First-principles data

β-aluminum fluoride, for T = 600 K; r2SCAN meta-GGA; phonon thermal conductivity: 5.8 W/(m K); lattice thermal conductivity without isotope scattering: 5.8 W/(m K); phonon thermal conductivity for a grain size of 100 nm: 5.3 W/(m K); phononic thermal diffusivity: 1.9 mm²/s; isochoric heat capacity Cv: 3.12 MJ/(m³ K); heat-capacity-weighted anharmonic linewidth (% of frequency): 2.8